NiCo3Hf4 (#166)
functional: r2SCAN+SOC
orbital contribution to the Ni magnetic moment with spins oriented along the c axis: 0.052 Bohr magnetons
Ni orbital moment for magnetization along the a axis: 0.048 Bohr magnetons

Ti4CrC5 (R-3m)
functional: r2SCAN+SOC
orbital contribution to the Cr magnetic moment with spins oriented along the c axis: -0.035 Bohr magnetons
Cr orbital moment for magnetization along the a axis: -0.017 Bohr magnetons

Ir3Co (#47)
functional: r2SCAN+SOC
Co orbital moment for magnetization along the b axis: 0.066 Bohr magnetons

NiFe2 (#63)
functional: r2SCAN+SOC
Ni orbital moment for magnetization along the b axis: 0.049 Bohr magnetons
orbital contribution to the Ni magnetic moment with spins oriented along the c axis: 0.048 Bohr magnetons

CrScF6 (#225)
functional: r2SCAN+SOC
orbital contribution to the Cr magnetic moment with spins oriented along the c axis: -0.028 Bohr magnetons
Cr orbital moment for magnetization along the a axis: -0.028 Bohr magnetons

Ti4BiS8 (#216)
functional: r2SCAN+SOC
Ti orbital moment for magnetization along the a axis: -0.016 Bohr magnetons

Cu2SrF11 (#140)
functional: r2SCAN+SOC
orbital contribution to the Cu magnetic moment with spins oriented along the c axis: 0.032 Bohr magnetons
Cu orbital moment for magnetization along the a axis: 0.018 Bohr magnetons

VAlLa3S7 (#173)
functional: r2SCAN+SOC
orbital contribution to the V magnetic moment with spins oriented along the c axis: -0.022 Bohr magnetons
V orbital moment for magnetization along the a axis: -0.023 Bohr magnetons

GaPt6V (#123)
functional: r2SCAN+SOC
orbital contribution to the V magnetic moment with spins oriented along the c axis: 0.058 Bohr magnetons
V orbital moment for magnetization along the a axis: 0.048 Bohr magnetons

MnCoTe (#216)
functional: r2SCAN+SOC
Co orbital moment for magnetization along the a axis: -0.006 Bohr magnetons
Mn orbital moment for magnetization along the a axis: 0.022 Bohr magnetons
Te orbital moment for magnetization along the a axis: 0.004 Bohr magnetons

Ru2VTi (#225)
functional: r2SCAN+SOC
orbital contribution to the Ti magnetic moment with spins oriented along the c axis: 0.004 Bohr magnetons
Ti orbital moment for magnetization along the a axis: 0.004 Bohr magnetons
V orbital moment for magnetization along the a axis: -0.007 Bohr magnetons

Ta2MnFe3 (R-3m)
functional: r2SCAN+SOC
orbital contribution to the Fe magnetic moment with spins oriented along the c axis: 0.045 Bohr magnetons
Fe orbital moment for magnetization along the a axis: 0.058 Bohr magnetons

NiFe2ScC (#123)
functional: r2SCAN+SOC
orbital contribution to the Sc magnetic moment with spins oriented along the c axis: -0.003 Bohr magnetons
Sc orbital moment for magnetization along the a axis: -0.003 Bohr magnetons
Fe orbital moment for magnetization along the a axis: 0.041 Bohr magnetons

Rh2Ni (#63)
functional: r2SCAN+SOC
Ni orbital moment for magnetization along the b axis: 0.056 Bohr magnetons
Ni orbital moment for magnetization along the a axis: 0.058 Bohr magnetons

NiFeHf2 (#123)
functional: r2SCAN+SOC
orbital contribution to the Fe magnetic moment with spins oriented along the c axis: 0.021 Bohr magnetons
Fe orbital moment for magnetization along the a axis: 0.023 Bohr magnetons
Ni orbital moment for magnetization along the a axis: 0.027 Bohr magnetons

MoVAs4 (#8)
functional: r2SCAN+SOC
m_orb(V) for M ∥ [0.80 0 1]: -0.014 Bohr magnetons
m_orb(Mo) for M ∥ [0.80 0 1]: -0.006 Bohr magnetons
V orbital moment for magnetization along the b axis: -0.012 Bohr magnetons
Mo orbital moment for magnetization along the b axis: -0.008 Bohr magnetons